Calculated properties

With r2SCAN+U, we obtain for CrInBi₂O₆ in No. 14 an electron density of states mass of 0.46 m_e, an effective density of conduction states at 300 K of 7.9e+18 per cm³, a distance to the next conduction band of its spin of 1.37 eV, a distance to the conduction bottom of the other spin of 0.42 eV, a hole mass of 2.5 m_e and a hole density of states mass of 1.9 m_e.
With r2SCAN+rVV10, we obtain for BaUP2S8 in P42/mbc an electron density of states mass of 8.2 m_e, an effective density of conduction states at 300 K of 5.9e+20 per cm³, a distance to the next conduction band of its spin of 0.00 eV, a distance to the conduction bottom of the other spin of 0.88 eV, a hole mass of 13 m_e and a hole density of states mass of 7.6 m_e.
Calculations on AuK₅O₂Se in No. 123 with r2SCAN+rVV10 yield an electron density of states mass of 1.6 m_e, an effective density of conduction states at 300 K of 5.1e+19 per cm³, a distance to the next conduction band of 2.23 eV, a hole mass of 3.4 m_e, a hole density of states mass of 6.3 m_e and an effective density of valence states at 300 K of 3.9e+20 per cm³.
Calculations on PaGa₂TlCl₈ in No. 10 with r2SCAN+rVV10 yield an electron density of states mass of 25 m_e, an effective density of conduction states at 300 K of 3.1e+21 per cm³, a distance to the next conduction band of 0.19 eV, a hole mass of 6.0 m_e, a hole mass within layers of 4.9 m_e and a hole density of states mass of 8.4 m_e.
With r2SCAN+U, we obtain for Mg6NiO8 in Fm-3m an electron density of states mass of 2.2 m_e, an effective density of conduction states at 300 K of 8.1e+19 per cm³, a distance to the next conduction band of 0.74 eV, a hole mass of 3.8 m_e, a hole density of states mass of 12 m_e and an effective density of valence states at 300 K of 1.1e+21 per cm³.
Calculations on Li2CaNbF8 in I-4 with r²SCAN yield an electron density of states mass of 7.4 m_e, an effective density of conduction states at 300 K of 5e+20 per cm³, a distance to the next conduction band of its spin of 1.03 eV, a distance to the conduction bottom of the other spin of 0.61 eV, a hole density of states mass of 24 m_e and an effective density of valence states at 300 K of 2.9e+21 per cm³.
With r²SCAN, we obtain for AmNaKF₆ in No. 2 an electron density of states mass of 16 m_e, an effective density of conduction states at 300 K of 1.6e+21 per cm³, a distance to the next conduction band of its spin of 0.01 eV, a distance to the conduction bottom of the other spin of 1.90 eV, a hole density of states mass of 17 m_e and an effective density of valence states at 300 K of 1.8e+21 per cm³.
With r2SCAN+U, we obtain for Cr₂AcLaO₈ in No. 119 an electron density of states mass of 9.3 m_e, an effective density of conduction states at 300 K of 7.1e+20 per cm³, a distance to the next conduction band of its spin of 0.80 eV, a distance to the conduction bottom of the other spin of 0.01 eV, a hole mass of 4.4 m_e and a hole density of states mass of 2.6 m_e.
Calculations on HfSc₃Ag₃Te₈ in No. 166 with r2SCAN+rVV10 yield an electron density of states mass of 1.0 m_e, an effective density of conduction states at 300 K of 2.5e+19 per cm³, a distance to the next conduction band of 0.00 eV, a hole mass of 0.25 m_e, a hole density of states mass of 0.56 m_e and an effective density of valence states at 300 K of 1.1e+19 per cm³.
With r²SCAN, we obtain for Rb2BrF6 in C2/m an electron density of states mass of 29 m_e, an effective density of conduction states at 300 K of 3.9e+21 per cm³, a distance to the next conduction band of its spin of 1.95 eV, a hole density of states mass of 28 m_e, an effective density of valence states at 300 K of 3.8e+21 per cm³ and a distance to the next valence band of its spin of 0.91 eV.
With r²SCAN, we obtain for Zn₂YGdAs₂O₂ in No. 99 an electron density of states mass of 0.53 m_e, an effective density of conduction states at 300 K of 9.6e+18 per cm³, a distance to the next conduction band of its spin of 0.02 eV, a hole mass of 0.41 m_e, a hole density of states mass of 2.6 m_e and an effective density of valence states at 300 K of 1.1e+20 per cm³.
Calculations on InAl2CrS6 in C2/c with r²SCAN yield an electron density of states mass of 2.5 m_e, an effective density of conduction states at 300 K of 9.9e+19 per cm³, a distance to the next conduction band of its spin of 0.00 eV, a distance to the conduction bottom of the other spin of 0.43 eV, a hole mass of 1.9 m_e and a hole density of states mass of 2.2 m_e.
With r²SCAN, we obtain for cubic PbTiO3 in Pm-3m an electron density of states mass of 5.9 m_e, an effective density of conduction states at 300 K of 3.6e+20 per cm³, a distance to the next conduction band of 0.00 eV, a hole mass of 0.49 m_e, a hole density of states mass of 1.1 m_e and an effective density of valence states at 300 K of 3e+19 per cm³.
With r²SCAN, we obtain for CuSmO₂ in No. 166 an electron density of states mass of 1.5 m_e, an effective density of conduction states at 300 K of 4.7e+19 per cm³, a distance to the next conduction band of 1.56 eV, a hole mass of 2.7 m_e, a hole density of states mass of 7.0 m_e and an effective density of valence states at 300 K of 4.6e+20 per cm³.
With r2SCAN+rVV10, we obtain for C₁₂H₁₆ClN₅O₂S in No. 2 an electron density of states mass of 12 m_e, an effective density of conduction states at 300 K of 9.8e+20 per cm³, a distance to the next conduction band of 0.17 eV, a hole density of states mass of 15 m_e, an effective density of valence states at 300 K of 1.5e+21 per cm³ and a distance to the next valence band of 0.20 eV.
With r2SCAN+rVV10, we obtain for C13H16Br2Zr in P-1 an electron density of states mass of 8.2 m_e, an effective density of conduction states at 300 K of 5.9e+20 per cm³, a distance to the next conduction band of 0.00 eV, a hole mass of 7.5 m_e, a hole density of states mass of 5.5 m_e and an effective density of valence states at 300 K of 3.3e+20 per cm³.